crystal  space group  theory  result
CsLiMgH4  R3m  r2SCAN meta-GGA  cell volume (hexagonal axes, Z = 24) 2485 Å³
Ag2CdGeSe2S2  Fmm2, no. 42  r2SCAN meta-GGA  unit cell volume 789.1 Å³; number of atoms in the cell 32; volume per atom 24.66 Å³
Ti5Ir4Al  P4/mmm  r2SCAN meta-GGA  conventional cell volume 151.6 Å³; number of formula units Z 1
CoO  P4_2/mmc, no. 131  revPBE  cell volume 39.95 Å³; number of formula units Z 2
Zr2O(PO4)2  Cmce  r2SCAN meta-GGA  volume of the conventional unit cell (52 atoms) 691.6 Å³
NiO  P42/mmc  r2SCAN meta-GGA  conventional cell volume 38.76 Å³; number of atoms in the cell 4; volume per atom 9.689 Å³
WMoSn  I4/mmm  SevenNet-l3i5 (machine-learned potential)  volume of the unit cell 230.4 Å³; number of atoms in the cell 12
AuIn4  Ccce  DFT (PBEsol)  volume of the unit cell (Z = 4) 484.4 Å³; volume per atom 24.22 Å³